AlB2Sb2P (P3m1); MACE-MPA-0 (machine-learned potential); conventional cell volume (12 atoms): 223.6 Å³
Li3NiCoMnO6 (C2); RPBE; conventional cell volume: 213.1 Å³; number of formula units Z: 2; volume per atom: 8.880 Å³
ScZrN2 (P4/mmm); r2SCAN-L; conventional cell volume: 46.87 Å³; number of formula units Z: 1
Sc6LuGaO (F-43m); DFT-PBEsol; conventional cell volume: 724.0 Å³; number of formula units Z: 4
Zn4Cd6SeSTe8 (P1); Stillinger-Weber (force field); conventional cell volume: 600.3 Å³; number of formula units Z: 1
EuNiGa6 (P4/mmm); DFT-HSE06; conventional cell volume: 145.3 Å³; number of formula units Z: 1; volume per atom: 18.17 Å³
TiMoP2 (P-3m1); MACE-MPA-0 (machine-learned potential); conventional cell volume: 58.11 Å³; number of atoms in the cell: 4; volume per atom: 14.53 Å³
CaMg2Ga2 (I4/mmm); HSE12s; conventional cell volume: 231.0 Å³; number of atoms in the cell: 10
Ba3CaSi2O8 (P-3m1); DFT-r2SCAN; conventional cell volume: 213.6 Å³; number of atoms in the cell: 14; volume per atom: 15.26 Å³
Si2Ge3C (Imm2); SCAN+rVV10; conventional cell volume (Z = 2): 212.4 Å³; volume per atom: 17.70 Å³
LiZr3O6 (Cm); DFT-PBEsol; conventional cell volume (20 atoms): 248.4 Å³
HgSiN2 (P-6m2); PBE+D3(BJ); conventional cell volume: 58.39 Å³; number of atoms in the cell: 4
Ti4H3F5 (P-43m); DFT-PBEsol; conventional cell volume: 114.3 Å³; number of formula units Z: 1; volume per atom: 9.524 Å³
PrMnSn4 (P2/m); DFT-PBE; conventional cell volume: 309.7 Å³; number of atoms in the cell: 12
Ca2Ni2O5 (P4/mmm); HSEsol; conventional cell volume (Z = 1): 95.40 Å³
Cu4FeGe2S7 (C2); DFT-r2SCAN; conventional cell volume (Z = 2): 513.5 Å³; volume per atom: 18.34 Å³
MnVSiO4 (Pnma); r2SCAN+U; conventional cell volume (Z = 4): 316.7 Å³
ThCO (C2/m); DFT-PBE; conventional cell volume (Z = 4): 185.3 Å³; volume per atom: 15.44 Å³
Pb5SnS5Te (P3m1); rev-vdW-DF2; conventional cell volume: 337.9 Å³; number of atoms in the cell: 12
TcOF4 (C2/c); BEEF-vdW; conventional cell volume (Z = 16): 1492 Å³
Ag4SnSiS2Te4 (Cm); MS-B86bl; conventional cell volume: 688.6 Å³; number of formula units Z: 2
TiZnGa (P63/mmc); PET-OMat-S (machine-learned potential); conventional cell volume: 92.98 Å³; number of formula units Z: 2
PbCd2SSe2 (P-3m1); DFT-r2SCAN; conventional cell volume: 144.1 Å³; number of formula units Z: 1
PbCd4Te5 (Imm2); GAM; conventional cell volume: 820.7 Å³; number of formula units Z: 2
Ga4PAs2Sb (P1); DFT-PBEsol; conventional cell volume (8 atoms): 187.1 Å³; volume per atom: 23.39 Å³
rock-salt HfC (Fm-3m); rVV10; conventional cell volume (Z = 4): 102.4 Å³; volume per atom: 12.80 Å³
TiPd5Al4 (P4/mmm); DFT-r2SCAN; conventional cell volume (Z = 1): 145.0 Å³
LaAuAs2 (P21/m); DFT-r2SCAN; conventional cell volume: 182.6 Å³; number of atoms in the cell: 8
L12 ScPd3 (Pm-3m); DFT-r2SCAN; conventional cell volume (4 atoms): 62.76 Å³; volume per atom: 15.69 Å³
Au5Al3 (Cmmm); DFT-r2SCAN; conventional cell volume: 262.7 Å³; number of atoms in the cell: 16
Ti5Ge (Cmcm); DFT-r2SCAN; conventional cell volume: 405.8 Å³; number of atoms in the cell: 24
Ba2CdUS6 (C2/m); r2SCAN+rVV10; conventional cell volume (Z = 2): 521.4 Å³; volume per atom: 26.07 Å³